Simulation summary

compound, space group, theory, result, observed
Sn2PuInBr8, "P-1, no. 2", r2SCAN+U, volume 37 Å³ per atom, -
C4H4B2N20, "P-1, no. 2", r2SCAN+rVV10, "electrons per atom (filled shells, N 2p) 3.2; band centre from the valence band top (filled shells, N 2p) -4.57 eV", -
CoF3, "C222, no. 21", r2SCAN+U, energy of formation -2.1 eV per atom, CoF3 (rhombic): formation enthalpy = -811 kJ/mol
AgK5I4, "I4/mmm, no. 139", r2SCAN+rVV10, electron density of states mass 1.7 m_e; effective density of conduction states at 300 K 5.8e+19 per cm³; distance to the next conduction band 0.97 eV; hole mass 2.8 m_e; hole density of states mass 2.7 m_e; effective density of valence states at 300 K 1.1e+20 per cm³, -